Computed values

With r²SCAN+rVV10 with HSE06 band edges, we obtain for a vacancy on the copper sublattice (V_Cu) in CuYBaTe2Se (Cmcm, #63) an acceptor ionization energy (−1/0) of 0.03 eV and an E_CBM - E(−1/0) of 1.24 eV.

Calculations on Ba vacancy in Ba4Bi2O (I4mm) (site 4b at 0 0.5 0.16) with r²SCAN+rVV10 with HSE06 band edges (remark: further charges may be stable) yield an E(−2/−1) - E_VBM of 0.09 eV and an E_CBM - E(−2/−1) of 0.98 eV.

With hybrid DFT (HSE06), we obtain for interstitial O in PtIn6Ge2O9 (Fm-3m) an acceptor ionization energy (−1/0) of 1.60 eV and an E_CBM - E(−1/0) of 0.95 eV.

With r²SCAN with HSE06 band edges, we obtain for Sn on Sb's site in half-Heusler ScPdSb (F-43m) (remark: Its formation energy is below zero at every Fermi level, so either the crystal takes up this defect in bulk, or a competing phase that would limit it isn't listed) an acceptor ionization energy (−1/0) of 0.02 eV and an E_CBM - E(−1/0) of 0.45 eV.

With hybrid DFT (HSE06), we obtain for Tb vacancy in Tb3CuSnS7 (P63) (remark: 4f levels left out) an E(−3/−2) - E_VBM of 1.15 eV and an E_CBM - E(−3/−2) of 1.41 eV.

With r²SCAN+rVV10 with HSE06 band edges, we obtain for interstitial Bi in Ba2MgBi2 (Cmc21) (remark: further charges may be stable) an E(0/+2) - E_VBM of 0.27 eV, an E_CBM - E(0/+2) of 0.69 eV, an acceptor ionization energy (−1/0) of 0.54 eV and an E_CBM - E(−1/0) of 0.41 eV.

With hybrid DFT (HSE06), we obtain for O vacancy in Mg2CdO3 (P-3m1) (site 2d at 1/3 2/3 0.81) (remark: further charges may be stable) an E(+1/+2) - E_VBM of 2.00 eV, an E_CBM - E(+1/+2) of 1.64 eV, an E(0/+1) - E_VBM of 2.28 eV and a donor ionization energy (0/+1) of 1.36 eV.

With DD-RSH-CAM, we obtain for I on Te's site in BiSiTe3 (P-31m) an E(−1/+1) - E_VBM of 0.95 eV and an E_CBM - E(−1/+1) of 0.19 eV.